We ran LDA (VWN) on ZnEuS2 (#166) (remark: another spin order may be lower) and found that its magnetic moment is 7.00 μB per formula unit. We ran r²SCAN on Ca2Ga(CN2)2N (Pmn21) and found that its total magnetization is 0.00 μB per formula unit.